Computed values

Task: estimate the HSE06 result for C8H16Br4S4Sn in Cmcm, #63.
Answer: computed smallest direct band-gap energy Eg,dir 2.39 eV, bandgap calculated with spin–orbit coupling (SOC) 2.38 eV and computed lowest direct bandgap including spin-orbit interaction 2.39 eV